DFT results

Formula	Space group	Method	Magnon bandwidth W [meV]
TaNi₄Pd	F4̄3m	r2SCAN meta-GGA	283